Simulation summary

cubic FeRh(110) on top of hexagonal NbN(10-10)
functional: r2SCAN+rVV10
work of separation W_sep: 2.78 J/m^2
shortest film–substrate distance: 1.91 Å
contact potential Vc: -0.793 eV

Pt5Ge2 (P4/mmm)
functional: r²SCAN
DOS at EF with SOC: 0.15 per eV per atom

Bi2SbAs (R-3m)
functional: r2SCAN+rVV10
bandwidth of hyperbolic dispersion: 0.00 eV
average imaginary part of the interband relative permittivity (800–2500 nm): 211

AuCu2Sn4 (C2/m, #12)
functional: GGA-PBEsol
remark: without LO-TO splitting
highest optical phonon frequency at Γ: 160 cm-1

CaCdNb4O12 (C2/m, #12), -1.5% uniaxial strain parallel to [010]
functional: GGA-PBEsol
cell volume per atom: 12.8 Å^3/atom

tetragonal CoSn2(110) on top of cubic La(100)
functional: r2SCAN+rVV10
work of separation W_sep: 2.60 J/m^2
shortest film–substrate distance: 3.02 Å
contact potential Vc: 1.71 eV

K3LiPa2S6 (C2/m, #12)
functional: r2SCAN+rVV10
K 3p orbital occupancy per atom: 6.0
barycentre of the filled part of the K 3p band referenced to the valence band edge Ev: -14.74 eV
Pa 6d orbital occupancy per atom: 2.4
Pa 5f orbital occupancy per atom: 1.8
barycentre of the filled part of the Pa 5f band referenced to the valence band edge Ev: -1.23 eV
S 3p orbital occupancy per atom: 4.8

Sr2Bi2Te5 (P-3m1)
functional: HSE
calculated minimum direct band gap: 1.01 eV
calculated Eg (with SOC): 0.00 eV

hexagonal La2O3, pair made of a Ge atom occupying a La lattice site and a F atom occupying an O lattice site (GeLa–FO)
functional: HSE
metastable double donor level (2+/+) above Ev: 3.95 eV
metastable double donor level (2+/+) below Ec: 1.36 eV
metastable donor level (+/0) above Ev: 2.70 eV
metastable donor level (+/0) below Ec: 2.60 eV
metastable acceptor level (0/−) above Ev: 4.74 eV
metastable acceptor level (0/−) below Ec: 0.57 eV

Sr2GaTaO6 (I4/m, #87)
functional: an independent-particle absorption spectrum (r2SCAN, shifted to HSE06's gap)
calculated offset of the absorption edge above Eg: 0.19 eV
birefringence at a wavelength of 589 nm: 0.007
index of refraction n for 589 nm light: 2.03

NaCuSe2 (P21/c, #14)
functional: r2SCAN+rVV10
magnetic moment: 0.00 μB per atom

VS3 (P21/m)
functional: r2SCAN+rVV10
mean net atomic charge of V from Bader analysis: 1.55 e
mean net atomic charge of S from Bader analysis: -0.52 e

SrMg6Au4 (P-6m2, #187)
functional: r²SCAN
ε′(633 nm): -15
Im(ε) at 633 nm: 13

tetragonal Hf3Ge2(110) on top of orthorhombic FeAl6(001)
functional: r2SCAN+rVV10
work of separation W_sep: 3.20 J/m^2
shortest film–substrate distance: 2.48 Å
contact potential Vc: 0.02 eV

VRh2Ga (P4/mmm, #123), Cu atom occupying a Rh lattice site (Cu_Rh), 1 out of 16
functional: r²SCAN
ΔE_sub: 1.19 eV

Sr3NiFe2O9 (P-3m1, #164)
functional: r2SCAN+U
N(EF): 0.22 per eV per atom

RbTlNbBr6 (C2/c, #15)
functional: r2SCAN+rVV10
magnetization: 0.035 T

Lu3O2F5 (Pnma, #62)
functional: r²SCAN
effective hole mass parallel to a: 0.94 m₀

Zn2TiO4 (Imma, #74), negative charge carriers (e⁻)
functional: HSE06 + spin-orbit coupling
thermopower at room temperature for a doping level of 1e+18 cm⁻³: -501 μV K⁻¹
thermopower at room temperature for a doping level of 1e+19 cm⁻³: -306 μV K⁻¹
thermopower at room temperature for a doping level of 1e+20 cm⁻³: -134 μV K⁻¹
thermopower at room temperature for a doping level of 1e+21 cm⁻³: -53 μV K⁻¹

BaCu2F8 (C2, #5), temperature: 300 K
functional: r²SCAN
phonon frequency below which 50% of the heat is carried for a grain size of 100 nm: 37 cm-1
phonon frequency below which 90% of the heat is carried for a grain size of 100 nm: 133 cm-1

Sr2ScIr4Sn3 (P-4m2)
functional: r²SCAN
ε″ (interband, 3 eV): 14
ε″ (interband, 5 eV): 6.3

ordered Cd0.75Hg0.25S (Amm2, #38)
functional: HSE
cell volume per atom: 25.7 Å^3/atom

hexagonal YGaO3 (P63cm), at 600 K
functional: r²SCAN
phonon frequency below which 50% of the heat is carried for a grain size of 100 nm: 79 cm-1
phonon frequency below which 90% of the heat is carried for a grain size of 100 nm: 185 cm-1

amorphous 82.3SiO2–13.5MgO–4.2Al2O3 (mol%)
functional: r2SCAN+rVV10
remark: a learned potential made the glass
electronic dielectric constant εel: 2.34
relative permittivity εr (static): 4.93